Simulation summary

When Cu3Sb2 [Ibam] is calculated with r2SCAN, the wavelength (dip in reflectance) is 500 nm and the reflectance (dip in reflectance) is 53 %.
When La5PS4 [I4/mmm] is calculated with r2SCAN+rVV10, the wavelength (dip in reflectance) is 560 nm and the reflectance (dip in reflectance) is 13 %.
We ran r2SCAN on YGaAl [Pnma] and found that its wavelength (dip in reflectance) is 700 nm and its reflectance (dip in reflectance) is 52 %.
We ran r2SCAN on Ti3TaRu2 [P4/mmm] and found that its wavelength (dip in reflectance) is 490 nm and its reflectance (dip in reflectance) is 54 %.
We ran r2SCAN on delta-Ni2Al3 and found that its wavelength (dip in reflectance) is 460 nm and its reflectance (dip in reflectance) is 37 %.
When Ca3YSc3Te8 [R-3m] is calculated with r2SCAN+rVV10, the wavelength (dip in reflectance) is 450 nm and the reflectance (dip in reflectance) is 26 %.
We ran r2SCAN on Pd2ZnIn2 [P-3m1] and found that its wavelength (dip in reflectance) is 670 nm and its reflectance (dip in reflectance) is 45 %.
We ran r2SCAN on V3W2Mo3 [Immm] and found that its wavelength (dip in reflectance) is 400 nm and its reflectance (dip in reflectance) is 53 %.
When hcp ruthenium is calculated with r2SCAN, the wavelength (dip in reflectance) is 410 nm and the reflectance (dip in reflectance) is 69 %.
We ran r2SCAN on SrAu2ZnAl [I-4m2] and found that its wavelength (dip in reflectance) is 610 nm and its reflectance (dip in reflectance) is 66 %.
We ran r2SCAN+rVV10 on Ca2P [Fm-3m] and found that its wavelength (dip in reflectance) is 510 nm and its reflectance (dip in reflectance) is 18 %.
We ran r2SCAN on ErCuSn [P63/mmc] and found that its wavelength (dip in reflectance) is 440 nm and its reflectance (dip in reflectance) is 34 %.
When HfFe4Zn [F-43m] is calculated with r2SCAN, the wavelength (dip in reflectance) is 620 nm and the reflectance (dip in reflectance) is 53 %.
When Ti2In [I4/mmm] is calculated with r2SCAN, the wavelength (dip in reflectance) is 390 nm and the reflectance (dip in reflectance) is 45 %.
We ran r2SCAN on Sc3Rh4Ga2 [P-3m1] and found that its wavelength (dip in reflectance) is 450 nm and its reflectance (dip in reflectance) is 43 %.
We ran r2SCAN on Ba3Ir4In4 [I-43m] and found that its wavelength (dip in reflectance) is 530 nm and its reflectance (dip in reflectance) is 36 %.
When Pd3Au2Al4 [C2/m] is calculated with r2SCAN, the wavelength (dip in reflectance) is 530 nm and the reflectance (dip in reflectance) is 42 %.
When AgAuCd2 [Fm-3m] is calculated with r2SCAN, the wavelength (dip in reflectance) is 620 nm and the reflectance (dip in reflectance) is 61 %.
We ran r2SCAN on Y2Cu4AgGa3 [P-4m2] and found that its wavelength (dip in reflectance) is 420 nm and its reflectance (dip in reflectance) is 33 %.
We ran r2SCAN on CaMgAu [I4/mmm] and found that its wavelength (dip in reflectance) is 700 nm and its reflectance (dip in reflectance) is 74 %.
We ran r2SCAN on MgZr4C3 [R-3m] and found that its wavelength (dip in reflectance) is 660 nm and its reflectance (dip in reflectance) is 45 %.
We ran r2SCAN on La3Cu2Sn7 [Cmmm] and found that its wavelength (dip in reflectance) is 490 nm and its reflectance (dip in reflectance) is 56 %.
We ran r2SCAN on MgZrRh2 [Fm-3m] and found that its wavelength (dip in reflectance) is 620 nm and its reflectance (dip in reflectance) is 33 %.
We ran r2SCAN on RuZnSi4 [I4/mcm] and found that its wavelength (dip in reflectance) is 460 nm and its reflectance (dip in reflectance) is 51 %.
We ran r2SCAN on Sc2ZrGa3 [Cmmm] and found that its wavelength (dip in reflectance) is 440 nm and its reflectance (dip in reflectance) is 52 %.
When TiNb2Zn [P4/mmm] is calculated with r2SCAN, the wavelength (dip in reflectance) is 460 nm and the reflectance (dip in reflectance) is 56 %.
We ran r2SCAN on Sc4MnPt5 [P4/mmm] and found that its wavelength (dip in reflectance) is 420 nm and its reflectance (dip in reflectance) is 21 %.
When Sr2Pd7Al12 [P-6] is calculated with r2SCAN, the wavelength (dip in reflectance) is 480 nm and the reflectance (dip in reflectance) is 47 %.
When Cu3ZnTe4 [P-43m] is calculated with r2SCAN, the wavelength (dip in reflectance) is 530 nm and the reflectance (dip in reflectance) is 6 %.
We ran r2SCAN on CaZn2AlSi [Imm2] and found that its wavelength (dip in reflectance) is 400 nm and its reflectance (dip in reflectance) is 54 %.
We ran r2SCAN on K2Tl(CO3)2 [C2/m] and found that its wavelength (dip in reflectance) is 570 nm and its reflectance (dip in reflectance) is 7 %.
We ran r2SCAN on Mg2Zn2In [Cmmm] and found that its wavelength (dip in reflectance) is 660 nm and its reflectance (dip in reflectance) is 77 %.